DFT results

With r2SCAN+rVV10 shifted to the HSE06 gap, we obtain for potassium samarium terbium telluride (K3SmTb2Te6) (C2/m) a refractive index along c* at a wavelength of 589 nm of 2.59, an index of refraction along b at a wavelength of 589 nm of 2.92 and a n_a(589 nm) of 2.92. Calculations on CaNb4O11 (P6322) with r2SCAN shifted to the HSE06 gap yield an index of refraction at 589 nm for light polarized perpendicular to the c-axis of 2.28 and a RI at 589 nm (along c) of 2.37. With r2SCAN shifted to the HSE06 gap, we obtain for AgZrGe2O7 (C2) a principal refractive index at 589 nm (axis inclined 29° to c) of 2.19, an index of refraction along b at a wavelength of 589 nm of 2.80 and a 589 nm refractive index along an indicatrix axis inclined at 43° to a of 2.82. With r2SCAN+rVV10 shifted to the HSE06 gap, we obtain for cesium lanthanum titanium sulfide (CsLaTiS4) (P21/m) a refractive index along c* at a wavelength of 589 nm of 2.31, an index of refraction along b at a wavelength of 589 nm of 2.37 and a n_a(589 nm) of 2.45.